Computed values

## GaAlRe2Si2 [Pmma]
DFT-HSE06 results
cell volume V: 161.1 Å³
number of formula units Z: 2
volume per atom: 13.42 Å³